Formula  Symmetry  Theory  Result
Pd8Cu3  C2/m, #12  DFT-r2SCAN  orbital-resolved DOS at E_F for Pd 4d (eV⁻¹ per Pd atom) 1.30; orbital-resolved DOS at E_F for Cu 3d (eV⁻¹ per Cu atom) 0.31
Y3Pt2  P4/mbm, #127  DFT-r2SCAN  orbital-resolved DOS at E_F for Y 4d (eV⁻¹ per Y atom) 0.62; orbital-resolved DOS at E_F for Pt 5d (eV⁻¹ per Pt atom) 0.11